DFT results

Within HISS, Gd substituting for In in AuIn2 in Fm-3m (1 in 16) is found to have a degree of spin polarisation around E$_{F}$ of 1.14 %, a total magnetic moment per cell of 7.45 μ_B and a maximum local spin moment of 7.154 μ_B.

Within DFT (r2SCAN), NbTiY$_{2}$Ge$_{2}$ in P$\bar{4}$m2, no. 115 is found to have a degree of spin polarisation around E$_{F}$ of 42.50 %, a maximum local spin moment of 0.188 μ_B, a ħω_p (directional average) of 2.741 eV, an intraband plasma frequency ω$_{p}$ (E ∥ ab) of 3.184 eV, a free-carrier plasma energy in the c direction of 1.506 eV and a ⟨ρλ⟩ (orientational average) of 22.89 10⁻¹⁶ Ω m².

A Mn atom occupying a Co lattice site (MnCo) in tetragonal ErCoIn$_5$ in P4/mmm (1 out of 4) was studied in DFT (PBEsol), where its degree of spin polarisation around E$_{F}$ equals -65.48 %, its total magnetic moment per cell equals 11.93 μ_B and its maximum local spin moment equals 2.704 μ_B.

Within HSE06+D3(BJ), Cr$_{\mathrm{Mo}}$ (site 2 of 2) in TaMo$_{2}$VS$_{8}$ in Pmm2, no. 25 (sublattice concentration 1/4) is found to have a degree of spin polarisation around E$_{F}$ of -29.99 %, a total magnetic moment per cell of 3.462 μ_B and a maximum local spin moment of 2.400 μ_B.

The (110) surface plane of Ni$_{4}$PdPt$_{3}$ in P4mm, no. 99 (d$_{slab}$ = 5.7 Å) was studied in DFT (r2SCAN), where its degree of spin polarisation around E$_{F}$ equals -61.67 % and its maximum local spin moment equals 1.143 μ_B.

Fe$_{\mathrm{Sc}}$ in Sc$_{2}$C (discandium carbide) in P$\bar{3}$m1, no. 164 (sublattice concentration 1/18) was studied in hybrid DFT (HSE06), where its degree of spin polarisation around E$_{F}$ equals -13.61 %, its total magnetic moment per cell equals 2.422 μ_B and its maximum local spin moment equals 3.325 μ_B.

Within hybrid DFT (HSE06), Ti$_{\mathrm{V}}$ (site 1 of 3) in Rh$_{4}$RuV$_{3}$ in Amm2, no. 38 (sublattice concentration 1/12) is found to have a degree of spin polarisation around E$_{F}$ of 11.67 % and a maximum local spin moment of 2.021 μ_B.

Within DFT (PBEsol), InPdCoHf in F$\bar{4}$3m, no. 216 (remark: doubtful) is found to have a degree of spin polarisation around E$_{F}$ of -12.80 % and a maximum local spin moment of 0.625 μ_B.

The (110) surface plane of FeMo$_{4}$Nb$_{5}$ in P4/mmm, no. 123 (d$_{slab}$ = 9.0 Å) was studied in HISS, where its degree of spin polarisation around E$_{F}$ equals 0.54 % and its maximum local spin moment equals 2.906 μ_B.